Simulation summary

1. Pt2Zr3Hf in #99: DFT-HSE06 cell volume 118.4 Å³, number of atoms in the cell 6
2. Co2IrRu3Nb2 in #25: PET-OMAD-S (machine-learned potential) cell volume 107.9 Å³, number of formula units Z 1
3. Al4Ga3 in #71: DFT-r2SCAN cell volume (Z = 2) 230.0 Å³
4. Au2SiS3 in #9: DFT-HSE06 cell volume (24 atoms) 570.3 Å³, volume per atom 23.76 Å³
5. B7N2P4As in #160: DFT-HSE06 cell volume (hexagonal axes, 42 atoms) 430.7 Å³
6. Ti4CdCu3O12 in #204: revPBE cell volume 422.0 Å³, number of atoms in the cell 40
7. Fe3Pt2Mn3 in #166: DFT-HSE06 (remark: not the ground state) cell volume (hexagonal axes, 24 atoms) 354.8 Å³
8. Na5HF4 in #12: DFT-r2SCAN cell volume 244.7 Å³, number of atoms in the cell 20, volume per atom 12.24 Å³
9. SnSi2 in #156: DFT-PBEsol cell volume 147.2 Å³, number of formula units Z 2
10. ScC8N in #51: DFT-r2SCAN cell volume 221.8 Å³, number of atoms in the cell 20
11. zinc blende gallium arsenide in #216: PET-OMat-S (machine-learned potential) cell volume (8 atoms) 190.6 Å³
12. TaMnN2 in #166: DFT-r2SCAN cell volume (hexagonal axes, 12 atoms) 128.8 Å³, volume per atom 10.73 Å³
13. SnCs2Br2I2 in #139: DFT-HSE06 cell volume (Z = 2) 665.1 Å³
14. Al2In2NP3 in #38: DFT-PBEsol cell volume 317.2 Å³, number of formula units Z 2
15. Pd4Pt3 in C2/m: DFT-r2SCAN cell volume (14 atoms) 215.7 Å³
16. InZr2HfB in #123: DFT-r2SCAN cell volume 99.50 Å³, number of atoms in the cell 5